Calculated properties

Formula, Space group, Theory, Result
InHf2C MAX phase, P6_3/mmc, r²SCAN, volume of the unit cell (Z = 2) 140.5 Å³; volume per atom 17.56 Å³
LaRu, P63/mmc, HSEsol, unit cell volume (Z = 2) 98.60 Å³; volume per atom 24.65 Å³
Cd3S3HCl, Pmn2_1, r²SCAN+rVV10, conventional cell volume 377.1 Å³; number of formula units Z 2
SnS2, P-6m2, PET-OMat-S+D3(BJ) (machine-learned potential), volume of the conventional unit cell (3 atoms) 75.23 Å³